[DFT (r2SCAN)] Cu2C2N3H2Cl2 (space group #74): spontaneous magnetization = 0.081 T, degree of spin polarisation at the Fermi energy = -100 %
[r²SCAN+U] La2MnVO6 (space group #14): spontaneous magnetization = 0.56 T